Simulation summary

r2SCAN+U gives NpNaBr$_{4}$ (Imma, orthorhombic) a heat of formation of -1.87 eV/atom.
r2SCAN predicts that Ni2EuSb2 (I4/mmm, No. 139) has an absolute value of the nuclear quadrupole coupling constant of nickel of 2.36 MHz, a maximum nickel nuclear quadrupole resonance (NQR) frequency of 1.18 MHz, a main component V$_{zz}$ of the EFG tensor at Sb of 21.6 ×10²¹ V/m², an EFG asymmetry parameter η at the Sb site of 0.00, an absolute value of the nuclear quadrupole coupling constant of antimony of 283 MHz and a maximum antimony nuclear quadrupole resonance (NQR) frequency of 84.9 MHz.